First-principles data

Compound, Symmetry, System, Method, Remark, Result
laitakarite (Bi4Se3), "R-3m, no. 166", "uniaxial ε_[0001] = +2.4%, ε_⊥ = 0", GFN1-xTB (tight binding), -, energy difference ΔE with respect to the unstrained lattice 4.063 meV/atom; applied uniaxial stress (σ > 0 for tension) 1.865 GPa
Ba2MgMoO6, Fm-3m, "F on O's site, in the growth that favours it most", r2SCAN with HSE06 band edges, further charges may be stable, formation energy at the VBM for charge state +1 -2.68 eV
BaPtGa4, "Pmma, no. 51", -, DFT (r2SCAN), -, average volume of barium atoms by Bader partitioning 27.4 Å3; average volume of platinum atoms by Bader partitioning 23.9 Å3; average volume of gallium atoms by Bader partitioning 19.7 Å3
Pt3SnO8, "P2/m, no. 10", -, hybrid DFT (HSE06), -, theoretical minimum vertical gap between the valence and conduction bands 1.62 eV; density 10.50 g cm⁻³
Ti7Sn3O20, "Cmmm, no. 65", -, DFT (r2SCAN), -, pressure derivative of the band gap 10.7 meV/GPa; theoretical volume deformation potential of the band gap a_V -2.38 eV; theoretical dE_g^dir/d ln V -2.38 eV; bulk modulus 223 GPa
vacancy-ordered double perovskite Rb2SnBr6, Fm-3m, +0.75% biaxial strain in the (001) plane, PET-MAD-S 1.6 (machine-learned potential), -, atomic volume 34.4 Å³ per atom
KSeO2F, P21/m, -, GW (G0W0 from r2SCAN), -, theoretical band-gap energy 6.89 eV
Tl4CoBr6, "Cc, no. 9", -, r2SCAN+U+rVV10, -, magnetisation μ_0M 0.094 T
zircon-type HfSiO4, -, F_{O}–V_{Hf} pair, hybrid DFT (HSE06), the host may rearrange around F_O–v_Hf(+1), transition level ε(-/+) measured from the VBM 1.41 eV; transition level ε(-/+) measured down from the CBM 5.83 eV
La3AlVSe7, "P6_3, no. 173", -, r2SCAN+rVV10 and HSE06, -, ε_∞ 6.99; ionic part of the relative permittivity 8.21; real part of the refractive index 2.64; birefringence Δn 0.007; sub-bandgap reflectance 0.203; electronic polarizability 48.6 Å³ per formula unit
WMo2Te4Se2, "P3m1, no. 156", -, r2SCAN+rVV10, -, conduction-band effective mass 0.46 m_e
GaAl3As2Sb2, "Cm, no. 8", -, hybrid DFT (HSE06), -, theoretical band-gap energy 1.11 eV